* LuInB2O6 in R-3: GGA-PBEsol volume of the unit cell (hexagonal axes) 326.5 Å³, number of atoms in the cell 30